Calculated properties

formula & symmetry & functional & result \\
\hline
Sr$_3$RhAu & P2$_1$/c, monoclinic & r2SCAN & energy above hull 22 meV/atom; cohesive energy 3.28 eV/atom; states at Fermi level 0.40 per eV per atom; unenhanced Sommerfeld coefficient 4.75 mJ/(mol K²); density 5.91 g/cm³; formation energy with spin-orbit coupling -0.430 eV/atom \\
Ba$_2$AuSn & P4/mmm, tetragonal & r2SCAN & energy above hull 82 meV/atom; cohesive energy 3.43 eV/atom; states at Fermi level 0.58 per eV per atom; unenhanced Sommerfeld coefficient 5.48 mJ/(mol K²); density 7.06 g/cm³; formation energy with spin-orbit coupling -0.725 eV/atom \\
Zr$_4$V$_3$Mn$_5$ & Amm2, orthorhombic & r2SCAN & energy above hull 19 meV/atom; cohesive energy 4.55 eV/atom; states at Fermi level 0.69 per eV per atom; unenhanced Sommerfeld coefficient 19.6 mJ/(mol K²); density 6.65 g/cm³ \\
Ti$_4$V$_3$Ni$_5$ & Amm2, orthorhombic & r2SCAN & energy above hull 43 meV/atom; cohesive energy 4.95 eV/atom; states at Fermi level 0.99 per eV per atom; unenhanced Sommerfeld coefficient 28.0 mJ/(mol K²); density 6.67 g/cm³ \\